Computed values

La2Mn3ZnSi4 [P-4m2] (spin-unpolarized) was studied in r2SCAN, where its average DOS within approximately ±0.2 eV of the Fermi level equals 1.017 states/eV per atom.
Within r2SCAN+U, CoW3(PO4)6 [R3] is found to have an average net Bader charge per Co atom of 1.57 e, an average net Bader charge per W atom of 3.16 e, an average net Bader charge per P atom of 3.90 e and an average net Bader charge per O atom of -1.44 e.
KInF3 [R-3] was studied in SevenNet-l3i5 (machine-learned potential), where its elastic stiffness c44 equals 11.04 GPa, its Poisson's ratio (Hill) equals 0.340, its isotropic aggregate VP equals 3.490 km/s, its transverse wave speed cT in a polycrystalline solid equals 1.718 km/s and its θD from the mean sound velocity equals 213.5 K.
Mobile electrons in LiH2PO4 [Pna21] was studied in r2SCAN + SOC, where its Seebeck coefficient S at T = 600 K and doping concentration 1e+18 cm⁻³ equals -508 μV K⁻¹, its Seebeck coefficient S at T = 600 K and doping concentration 1e+19 cm⁻³ equals -312 μV K⁻¹ and its Seebeck coefficient S at T = 600 K and doping concentration 1e+20 cm⁻³ equals -134 μV K⁻¹.
C6H22Br4N2Sn [P-1] was studied in PET-MAD-S 1.6+D3(BJ) (machine-learned potential), where its V/N equals 11.3 Å³/atom.
Within r2SCAN+rVV10, La4Te3S4 [C2/m] is found to have a band center ε_5p − E_VBM of occupied Te states of -1.40 eV, a n(S 3p) per atom summed over filled states of 4.7 and a band center ε_3p − E_VBM of occupied S states of -1.88 eV.
Within r2SCAN+rVV10, CsHgCl2 [I4/mmm] is found to have a mercury 5d density of states at the Fermi energy per eV per mercury atom of 0.001 and a chlorine 3p density of states at the Fermi energy per eV per chlorine atom of 0.005.
a Mo5Si3(110) [I4/mcm]/CdS(110) [F-43m] junction was studied in r2SCAN+rVV10, where its shortest nearest-neighbor distance across the interface equals 2.22 angstrom and its interface dipole potential equals -0.13 eV.
Within r2SCAN, Mn2GeSe4 olivine is found to have a slope of Eg versus pressure of -56.5 meV/GPa, a theoretical slope of Eg versus the natural logarithm of volume of 2.84 eV, a theoretical volume deformation potential of the minimum direct band gap of 2.54 eV, a relative change in magnetic moment per unit volumetric strain, (dM/M)/(dV/V) of 0.17 and a bulk modulus B of 50.3 GPa.
TaNi2Ir [Amm2] was studied in r2SCAN, where its bare conduction-electron plasma energy Ep equals 2.19 eV, its unscreened plasma energy (minimum over polarisation directions) equals 1.72 eV, its position of the lowest plasmon resonance equals 15.36 eV, its total solar absorptance of an opaque surface equals 41 %, its daylight transmission at 10 nm thickness equals 13 % and its hyperbolic bandwidth equals 0.00 eV.
Within r2SCAN, Co5Pt2 [C2/m] is found to have a ρ × λ (worst axis) of 9.73 ×10⁻¹⁶ Ω m² and a charge-current spin polarization Pj of 46 %.
Ni3Al2 [P63/mmc] was studied in r2SCAN, where its nickel electric field gradient (Vzz) equals -3.14 ×10²¹ V/m², its ηQ(Ni) equals 0.07, its size of the Ni NMR quadrupolar coupling CQ equals 12.3 MHz and its maximum nickel nuclear quadrupole resonance (NQR) frequency equals 6.15 MHz.
Cs2Te2 [Pbam] was studied in r2SCAN+rVV10, where its V/N equals 43.8 Å³/atom.
The point defect Zn_i in MgZn7Se8 [F-43m] was studied in HSE06 (remark: further charges may be stable), where its transition level ε(0/+2) measured from the VBM equals 2.10 eV and its transition level ε(0/+2) measured down from the CBM equals 0.39 eV.
Within r2SCAN+rVV10, Rb2RhNp2S6 [C2/m] is found to have a V/N of 27.1 Å³/atom.
Ag2LaCu [F-43m] was studied in LDA, where its theoretical band gap equals 0.00 eV.
BiGeTe3 [C2/m] was studied in HSE06 + SOC, where its intrinsic electrical conductivity divided by the relaxation time at room temperature equals 6.2 ×10¹⁸ per Ω m s, its intrinsic electrical conductivity divided by the relaxation time at 600 K equals 17 ×10¹⁸ per Ω m s and its intrinsic electrical conductivity divided by the relaxation time at 900 K equals 28 ×10¹⁸ per Ω m s.
Within r2SCAN, Ca3Pd3Ga8 [Immm] is found to have a n(Pd 4d) per atom summed over filled states of 9.4, a palladium 4d band centre (filled states only, Fermi level at zero) of -3.31 eV, a n(Ga 4s) per atom summed over filled states of 1.1, a gallium 4s band centre (filled states only, Fermi level at zero) of -6.62 eV, a n(Ga 4p) per atom summed over filled states of 2.4 and a gallium 4p band centre (filled states only, Fermi level at zero) of -3.09 eV.
Within r2SCAN+rVV10, Al(NH3)2I3 [C2/m] is found to have an energy above the ground-state hull of 32 meV atom⁻¹, an E_coh per atom of 3.26 eV/atom, a crystal density of 3.58 g/cm3 and a formation energy with SOC of -0.611 eV/atom.
VNiGa(11-20) surface [P63/mmc] (8.2 Å thick) was studied in r2SCAN+SOC, where its average DOS within approximately ±0.2 eV of the Fermi level equals 0.747 states/eV per atom.
FeCoGa2 [P4/mmm] was studied in r2SCAN, where its CIE L* equals 71, its CIELAB a* equals 6, its b* value equals 2 and its CIELAB chroma C* equals 7.
Within PBEsol, HgZn2Te3 [I-4m2] is found to have a polycrystalline shear modulus in the Voigt-Reuss-Hill approximation of 20.08 GPa, a modulus of elasticity (Hill average) of 52.87 GPa, an elastic stiffness c11 of 79.30 GPa and an elastic stiffness c12 of 24.82 GPa.
LiCa2PuO6 [P21/c] was studied in r2SCAN+U, where its absolute value of the spin moment μS at the Pu site (SOC included) equals 1.12 μ_B and its total spin magnetization with SOC equals 0.98 μB per formula unit.
KSnSe3 [P-1] was studied in PBEsol, where its ΔHf equals -0.62 eV/atom.
ScMg2Ir [Cmcm] was studied in r2SCAN, where its density of states at the Fermi level with spin-orbit coupling equals 0.48 per eV per atom and its cohesive energy with SOC equals 3.94 eV/atom.
Cs2MnFeC6N6 [Fm-3m] was studied in r2SCAN, where its a equals 10.49 angstrom, its crystal density equals 3.067 g/cm3 and its mean nearest-neighbour distance equals 1.598 angstrom.
Cu3In3SiSe8(110) surface [P-4] (2 Se termination above CuInSi, from the bulk band edges) was studied in r2SCAN+rVV10, where its surface ionization potential equals 5.32 eV.
C2H6MnO6P2 [P-1] was studied in r2SCAN+rVV10, where its valence band edge splitting ΔEv between spin channels equals 2.42 eV and its width of the fully spin-polarized energy window above the CBM equals 0.10 eV.
LaBiO2S [P3m1] was studied in r2SCAN, where its electron–LO-phonon coupling constant αe equals 1.70, its electron-polaron binding energy Eb equals 81 meV, its electron-polaron mass m_pol equals 0.86 m0 and its mean LO phonon frequency ωLO equals 47 meV.
Mg2Ga2Te5 [P-3m1] was studied in HSE06, where its theoretical direct band gap equals 0.77 eV, its theoretical band-gap energy (incl. SOC) equals 0.50 eV, its crystal density equals 4.90 g/cm3 and its E_compound − E_competing phases equals 35 meV atom⁻¹.
Within r2SCAN, Hf2MnRh [Fm-3m] is found to have a Hf–Mn nearest-neighbor distance of 2.77 angstrom and a Hf–Rh nearest-neighbor distance of 2.77 angstrom.
Within r2SCAN, La6MgRu2 [C2/m] is found to have a bulk modulus B of 35 GPa.